Calculated properties

1. Ti-Ga compound Ti3Ga (I4/mmm): DFT (r2SCAN) ΔEf -0.3 eV atom⁻¹
2. K2ZnSiS4 (C2/c), temperature: 300: Boltzmann equation in the hybrid HSE06 average phonon linewidth-to-frequency ratio at 300 K from the Boltzmann transport equation with HSE06 10.50 %
3. Ti3C2Si (P6_3/mmc): hybrid DFT (HSE06) average DOS within approximately ±0.4 eV of the Fermi level 0.250 states/eV per atom
4. Sr-Ru-Ir-Ga compound SrRuIr2Ga4 (R-3m): DFT (r2SCAN) D(EF) with spin-orbit interaction 0.38 per eV per atom
5. inverse Heusler Fe2CoSi (F-43m): DFT (r2SCAN) mass per unit volume 7.65 g/cm³, E_compound − E_competing phases 13 meV atom⁻¹, cohesive energy 5.00 eV atom⁻¹, density of states at the Fermi level 0.56 per eV per atom
6. amorphous Ge25Ga12Se63: r2SCAN+rVV10 (remark: a learned potential made the glass) dens. 4.44 g/cm³
7. Rh2O3(II)-type indium sesquioxide, interstitial H atom, in the growth that favours it most: r2SCAN with HSE06 band edges formation energy E_f of the defect with charge +1 for a Fermi level at the top of the valence band -1.71 eV, formation energy E_f of the defect with charge 0 for a Fermi level at the top of the valence band 0.76 eV
8. LiNbO3-type zinc metagermanate, N substitutional on O, in the growth that favours it most: r2SCAN with HSE06 band edges formation energy (EF = Eg/2) 2.74 eV
9. CeHf2MoO8 (Cmmm): r2SCAN+U distance to the convex hull 114 meV atom⁻¹, mass per unit volume 7.63 g/cm³
10. InSiTe3 (P-31m), at 300 K: r2SCAN+rVV10 heat-carrier mean free path (median) 39 nm, median velocity of the phonons responsible for heat conduction 1.9 km/s, median lifetime of heat-carrying phonons 18 ps
11. V-Fe-Zn compound VFeZn (P3m1): DFT (r2SCAN) 450 nm reflectance 54 %, 550 nm reflectance 59 %, 633 nm reflectance 57 %, 650 nm reflectance 57 %
12. MnRuSi2 (manganese ruthenium silicide) (Pmma): DFT (r2SCAN) nearest-neighbour bond length d(Mn–Si) 2.37 Å, nearest-neighbour bond length d(Ru–Si) 2.47 Å